1. CaLaNi4In2 (Pmm2): r2SCAN meta-GGA ε′(633 nm) -4.8, ε2 at 633 nm 16
2. BaMg6In6 (Immm): r2SCAN meta-GGA formation energy from the elements -0.24 eV/atom
3. TmNiSi2 (Cmcm): r2SCAN meta-GGA volume per atom 15.6 Å3/atom
4. ZnAu2Sn (Pm): SevenNet-l3i5 (machine-learned potential) (remark: doubtful: it relaxed to a cell whose proportions differ from the given one's by over 8%; without LO-TO splitting) top zone-centre optical mode 153 1/cm
5. lanthanum(III) telluride (Pnma): TASK computed min. direct gap minus Eg (TASK mGGA) 0.00 eV
6. LiNbIrTl (F-43m): PET-OMAD-S (machine-learned potential) B0 157 GPa
7. In2AsP (P-4m2), conduction-band electrons: HSE06 with spin–orbit coupling thermoelectric power at 600 K and a carrier density of 1e+18 cm⁻³ -229 μV K⁻¹, thermoelectric power at 600 K and a carrier density of 1e+19 cm⁻³ -86 μV K⁻¹
8. PuBr2Cl6 (C2/c): r²SCAN+rVV10 shifted to the HSE06 gap na(589 nm) 1.86, b-axis refractive index at 589 nm 2.21, n(589 nm, E ⊥ ab) 2.42